DFT results

Mg-Nb-Ir compound Mg2NbIr (F-43m); PET-OMat-S (machine-learned potential); formation energy per atom: -0.29 eV/atom
Ag3VO4 (Pnma); r2SCAN; formation energy per atom: -1.20 eV/atom
Cs6Fe3Br14 (cesium iron bromide) (P1); r2SCAN+U+rVV10; E above hull: 52 meV per atom; crystallographic density D_x: 3.86 g/cc
LiCa2InGe2 (lithium calcium indium germanide) (Pnma), (100)-oriented surface, terminated by Li (out of LiCa), with Ca (out of LiCa) and CaIn beneath; r2SCAN; direction-averaged surface stress (tensile positive): 0.4 N/m
Y4C7 (yttrium carbide) (P2_1/c); HSE06 + SOC; effective mass of holes m_h along the highest-mass direction: 2.3 m_0; valence-band density-of-states effective mass: 0.60 m_0; effective density of states in the valence band at 300 K: 1.2e+19 per cm³
Fm-3m CeO2 (111)/P-3m1 SnS2 (0001) junction; r2SCAN+rVV10; ideal work of separation (W_sep): 0.43 J/m²; minimum interfacial distance: 3.28 Å; interfacial dipole energy: 0.33 eV
La2AgIrO6 (lanthanum silver iridium oxide) (R-3); r2SCAN; splitting between the top valence band and the next same-spin band: 0.15 eV
Ag5Cr2F12 (C2/m); r2SCAN+U; max. atomic-sphere spin moment m_s: 2.37 μ_B
TlCdCrI6 (thallium cadmium chromium iodide) (P312); PBEsol; largest single-site spin moment (m_max): 2.948 μ_B; MAE (positive for easy axis): -0.057 meV per atom; magneto-crystalline anisotropy energy (MAE) per volume (positive values favour an easy axis): -0.240 MJ/m³; orbital moment of the most magnetic element: 0.072 μ_B
Ni5AlAs (nickel aluminum arsenide) (P4/mmm); r2SCAN; D(E) averaged from about 0.2 eV below to about 0.2 eV above E_F: 0.185 states/eV per atom
Ba12P5N2 (C2/m); r2SCAN+rVV10; elastic stiffness constant C11: 48.7 GPa; elastic stiffness constant C12: 19.0 GPa; elastic stiffness constant C13: 25.3 GPa; elastic stiffness constant C22: 52.6 GPa; elastic stiffness constant C23: 19.9 GPa; elastic stiffness constant C33: 51.9 GPa
LaGeTeO6 (P312); RPA@r2SCAN; formation energy per atom: -1.99 eV/atom
Cs2TaNBr4 (P4mm); HSEsol; net spin moment: 0.00 Bohr magnetons per atom
CsGdZnTe3 (cesium gadolinium zinc telluride) (Cmcm), at 300 K; r2SCAN+rVV10; 50% thermal conductivity accumulation frequency at 100 nm grain size: 36 cm⁻¹; 90% thermal conductivity accumulation frequency at 100 nm grain size: 89 cm⁻¹
K2Mg2PoO6 (C2/m); r2SCAN; E above hull: 0.0 meV per atom; cohesive energy E_c: 4.11 eV/atom; crystallographic density D_x: 4.49 g/cc; heat of formation with spin-orbit effects included: -1.835 eV/atom
YPSe3S (P-1); r2SCAN and r2SCAN+rVV10; static dielectric constant ε_0: 8.8
Nb-Mn-Ru compound NbMnRu2 (P4/mmm); r2SCAN; net spin moment: 1.00 Bohr magnetons per atom
ErSc2In3Se6 (C2/m); r2SCAN+rVV10; hole effective mass perpendicular to the ab plane: 0.11 m_0; hole effective mass along a: 0.41 m_0; b-axis hole mass m_h,b: 0.42 m_0
ZrPd5As (zirconium palladium arsenide) (P4/mmm); TM; D(E) averaged from about 0.4 eV below to about 0.4 eV above E_F: 0.374 states/eV per atom
Ba-Pt-Al compound BaPtAl6 (P4/mmm); r2SCAN; N(E_F) including spin-orbit coupling: 0.25 per eV per atom
HfTiSi (hafnium titanium silicide) (P-62m); HISS; calculated energy gap: 0.00 eV
Ba-Ni-Ga compound BaNi4Ga2 (P4_2/mnm); r2SCAN; J_s: 0.12 T; spin polarization of the density of states at the Fermi level: 8 %
cesium calcium iodide (R-3c), (10-10)-oriented surface, 10.0 Å film; HISS; surface electron affinity (EA): 1.94 eV
BaNi2SbAs (I4mm); r2SCAN; ⟨V_Bader⟩(Ba): 26.9 Å^3; ⟨V_Bader⟩(Ni): 14.6 Å^3; ⟨V_Bader⟩(Sb): 29.4 Å^3; ⟨V_Bader⟩(As): 24.1 Å^3